{"compound": "La2NiPt4Ga3", "space_group": "P-4m2", "method": "r2SCAN", "negative ratio of transverse to axial strain": 0.39, "D_calc [g/cm³]": 11.6, "bulk modulus −V(∂P/∂V) [GPa]": 135}